Calculated properties

tetragonal BiK2Mg2Sb (P4mm, #99)
functional: BLYP
unit cell volume: 209.3 Å³
number of formula units Z: 1

4H-germanium
functional: GGA-PBE
unit-cell volume (8 atoms): 191.6 Å³
volume per atom: 23.95 Å³

tetragonal CoRuTaTi (P4mm, #99)
functional: GGA-PBE
unit cell volume (Z = 1): 58.61 Å³

trigonal Ag2As2Ce (P-3m1, #164)
functional: PET-OMat-S (machine-learned potential)
conventional cell volume: 111.3 Å³
number of atoms in the cell: 5

orthorhombic BiNbO10Ta2 (Amm2, #38)
functional: GGA-PBE
unit cell volume (28 atoms): 507.2 Å³

orthorhombic GeO4Sn (Cmmm, #65)
functional: GGA-PBE
conventional cell volume: 136.5 Å³
number of formula units Z: 2

rock-salt europium monosulfide
functional: GGA-PBE
unit cell volume (8 atoms): 198.7 Å³

Pb3Si5 (R3m)
functional: LDA
unit cell volume (hexagonal axes, Z = 3): 610.3 Å³

tetragonal Co14IrRh (P4/mmm, #123)
functional: r²SCAN
cell volume V (Z = 1): 182.6 Å³

alpha-cadmium(II) sulfate
functional: rVV10
unit cell volume (12 atoms): 150.4 Å³

rhombohedral BiO3Sr (R3, #146)
functional: N12
unit cell volume (hexagonal axes): 483.7 Å³
number of atoms in the cell: 30

D019 InNi3
functional: r²SCAN
cell volume V: 101.3 Å³
number of formula units Z: 2
volume per atom: 12.67 Å³

orthorhombic Cr2F2GeO4 (Pnma, #62)
functional: CHGNet 0.3.0 (machine-learned potential)
remark: not the ground state
unit-cell volume (Z = 4): 419.8 Å³

CsRbS2 (Pmmn)
functional: r²SCAN+rVV10
unit-cell volume (8 atoms): 311.5 Å³
volume per atom: 38.94 Å³

Ge7AsTe6 (R-3)
functional: revTPSS
unit cell volume (hexagonal axes, 42 atoms): 1043 Å³

orthorhombic MnPt2 (Immm, #71)
functional: HSE
remark: not the ground state
unit cell volume (Z = 2): 92.23 Å³
volume per atom: 15.37 Å³

BaAg2ZnSb (Imm2)
functional: GGA-PBEsol
volume of the conventional unit cell (Z = 2): 240.6 Å³
volume per atom: 24.06 Å³

orthorhombic lead metastannate (Pnma, #62)
functional: GGA-PBEsol
volume of the conventional unit cell (Z = 4): 269.6 Å³

trigonal AlGa2P3 (P3m1, #156)
functional: MACE-MPA-0+D3(BJ) (machine-learned potential)
unit-cell volume (12 atoms): 242.7 Å³

tetragonal Co2NiTi (P4/mmm, #123)
functional: r²SCAN
remark: doubtful
unit cell volume (4 atoms): 46.34 Å³

monoclinic As2BaO8Ti (C2/m, #12)
functional: GGA-PBEsol
unit cell volume (24 atoms): 353.0 Å³

Mg5STe4 (I-4)
functional: r²SCAN
cell volume V: 624.0 Å³
number of atoms in the cell: 20

orthorhombic NbPSe (Immm, #71)
functional: PET-OMat-S (machine-learned potential)
unit cell volume: 212.9 Å³
number of formula units Z: 4
volume per atom: 17.74 Å³

trigonal Cd6S3SeTe2 (P3m1, #156)
functional: Stillinger-Weber (force field)
unit cell volume: 337.2 Å³
number of formula units Z: 1